We ran DFT-PBEsol on CaHfO2F2 (R3m) and found that its unit cell volume (hexagonal axes) is 217.0 Å³ and its number of formula units Z is 3.
When zinc blende beryllium oxide is calculated with DFT (r2SCAN), the cell volume is 54.93 Å³ and the number of formula units Z is 4.
When Hf2PtGe (P21/m) is calculated with SevenNet-0 (machine-learned potential), the volume of the conventional unit cell is 150.8 Å³ and the number of atoms in the cell is 8.
When Ga4BrCl3 (Cm) is calculated with r2SCAN+D3(BJ) (remark: doubtful: it relaxed to a cell whose proportions differ from the given one's by over 8%), the unit cell volume is 423.8 Å³, the number of formula units Z is 2 and the volume per atom is 26.49 Å³.
When Pb2PaO4Cl (P4/mmm) is calculated with r2SCAN+rVV10, the unit cell volume (Z = 1) is 135.5 Å³.
We ran DFT-PBEsol on Ba2ScBiSn2O9 (Cmmm) and found that its cell volume (30 atoms) is 412.3 Å³.
When Sr3Zr2NbN6 (C2/m) is calculated with r2SCAN+rVV10, the unit cell volume is 335.0 Å³ and the number of atoms in the cell is 24.
When AlSiAsS (P3m1) is calculated with r2SCAN+rVV10, the volume of the conventional unit cell is 90.48 Å³, the number of atoms in the cell is 4 and the volume per atom is 22.62 Å³.